tetragonal Mg₃Ir₄Fe (space group P4/mmm, #123); DFT (LDA); cell volume V 110.2 Å³; number of atoms in the cell 8
tetragonal Te (space group P4/mmm, #123); PET-OMAD-S (machine-learned potential); unit-cell volume (1 atom) 31.12 Å³
MnO (space group R3m); DFT-r2SCAN; unit cell volume (hexagonal axes, 6 atoms) 77.38 Å³
cubic Ta (space group Im3̄m, #229); SCAN; unit cell volume (2 atoms) 35.12 Å³
bcc Fe; DFT (LDA); unit cell volume (2 atoms) 20.96 Å³
Ta3Ag2 (space group Fmmm); r²SCAN+SOC; volume of the unit cell (20 atoms) 350.4 Å³
tetragonal Sn₂VNb₅ (space group P4̄m2, #115); DFT-PBEsol; unit-cell volume (Z = 1) 141.3 Å³; volume per atom 17.66 Å³
Sn2S3Te (space group P-3m1); HSE06+D3(BJ); unit-cell volume 288.4 Å³; number of formula units Z 2
cubic Ti (space group Fm3̄m, #225); PET-OMat-S (machine-learned potential); volume of the unit cell 68.93 Å³; number of atoms in the cell 4
hexagonal GdMg₆Ca (space group P6̄m2, #187); PBEsol+D3(BJ)+U; unit cell volume 193.1 Å³; number of atoms in the cell 8
monoclinic Hg₂SnTeSSe (space group P2₁, #4); DFT-PBEsol; cell volume (12 atoms) 361.6 Å³
orthorhombic NiHfB₃ (space group Cmcm, #63); DFT-r2SCAN; unit-cell volume (20 atoms) 185.2 Å³; volume per atom 9.260 Å³